First-principles data

Ti2Ru [P-3m1]; r²SCAN+rVV10; unit-cell volume (Z = 2): 90.53 Å³; volume per atom: 15.09 Å³
ordered InGa0.5Al0.5O3 [P-6m2, no. 187]; PBE+D3(BJ)-ATM; volume of the conventional unit cell (10 atoms): 114.4 Å³; volume per atom: 11.44 Å³
ZnTa2O5 [P1, no. 1]; r2SCAN; unit cell volume: 1107 Å³; number of atoms in the cell: 80
Cu2HgSnS4 [I-42m]; WC; unit cell volume (16 atoms): 339.8 Å³
Sc2AsTe [P6_3/mmc, no. 194]; MS0; cell volume V: 183.2 Å³; number of formula units Z: 2; volume per atom: 22.90 Å³
Sr2HfTaO6 [P2_1/c, no. 14]; r²SCAN+rVV10; unit-cell volume: 264.8 Å³; number of formula units Z: 2
SnS2 [Fd-3m, no. 227]; r2SCAN; volume of the conventional unit cell: 1136 Å³; number of formula units Z: 16
InGaSe3 [Cc, no. 9]; r2SCAN; volume of the conventional unit cell: 556.0 Å³; number of formula units Z: 4
BaAuCu2 [R-3m, no. 166]; r²SCAN+rVV10; cell volume V (hexagonal axes, 12 atoms): 271.7 Å³
FePdTi2 [P4/mmm, no. 123]; PBEsol; unit-cell volume (Z = 1): 56.10 Å³; volume per atom: 14.03 Å³
wurtzite AlAs [P63mc]; LDA; volume of the unit cell: 89.90 Å³; number of atoms in the cell: 4
MgSc2Hf [P4/mmm, no. 123]; vdW-DF3-opt2; conventional cell volume (Z = 1): 90.74 Å³
In4Al2P5As [P3m1, no. 156]; GFN1-xTB (tight binding); cell volume (Z = 1): 295.9 Å³
cubic BaTiO3 [Pm-3m]; PBE; volume of the unit cell: 65.60 Å³; number of atoms in the cell: 5
Sc3Pt2Ag3 [P-62m, no. 189]; MACE-MPA-0 (machine-learned potential); cell volume: 155.4 Å³; number of formula units Z: 1
Sr2PdCu [R3m]; PBEsol; volume of the unit cell (hexagonal axes, 12 atoms): 372.8 Å³
beta-O [R-3m]; r²SCAN+D3(BJ) (remark: doubtful); cell volume (hexagonal axes): 104.3 Å³; number of atoms in the cell: 6; volume per atom: 17.38 Å³
BaPtZn2Ga [I4mm]; HSE06; unit cell volume: 219.6 Å³; number of formula units Z: 2
P2Se2S [C2, no. 5]; r²SCAN+rVV10; unit-cell volume: 491.6 Å³; number of atoms in the cell: 20
CO2 [Pnma, no. 62]; rVV10 (remark: doubtful: two programs disagree under rVV10); volume of the unit cell: 164.7 Å³; number of atoms in the cell: 12
Cd6S5Se [P1, no. 1]; Stillinger-Weber (force field); cell volume V: 303.5 Å³; number of atoms in the cell: 12; volume per atom: 25.29 Å³
HgZnTe2 [P-4m2, no. 115]; PBEsol; volume of the unit cell: 123.9 Å³; number of formula units Z: 1
Pb3Sb [Pm, no. 6]; PET-OMAD-S (machine-learned potential); volume of the unit cell (4 atoms): 117.0 Å³; volume per atom: 29.25 Å³
Ga3P2As [I-4m2, no. 119]; GFN1-xTB (tight binding); unit cell volume (12 atoms): 275.5 Å³; volume per atom: 22.96 Å³
K2AuP [Cmcm, no. 63]; PET-OMAD-S (machine-learned potential); unit cell volume (Z = 4): 435.3 Å³
La2SnO [Cmcm, no. 63]; HSE06; cell volume: 439.8 Å³; number of formula units Z: 4
LuNi4Ga2Al [R-3m]; PBEsol; unit cell volume (hexagonal axes): 324.5 Å³; number of formula units Z: 3; volume per atom: 13.52 Å³
SnPb3SSe2Te [Pmm2, no. 25]; PET-OMat-S (machine-learned potential); unit cell volume: 240.8 Å³; number of atoms in the cell: 8
Pd2Au2Al [I4/mmm, no. 139]; r2SCAN; unit cell volume: 156.0 Å³; number of atoms in the cell: 10
η-Cu2In [P63/mmc]; PBE; unit cell volume: 93.35 Å³; number of formula units Z: 2; volume per atom: 15.56 Å³
Ni4Ir3Zn [C2/m, no. 12]; r2SCAN; unit cell volume: 199.0 Å³; number of formula units Z: 2; volume per atom: 12.44 Å³
Zr3CuAl3Ge2 [P-62m]; r2SCAN; cell volume V: 153.3 Å³; number of formula units Z: 1; volume per atom: 17.03 Å³